## TiTa<sub>6</sub>V<sub>12</sub>WS<sub>38</sub>(011) surface (P1, triclinic)
DFT (r2SCAN) results
remark: on the first side of (011), C next to V, H to S
r2SCAN energy of CH<sub>4</sub> fragments coadsorbed on neighboring sites: 1.30 eV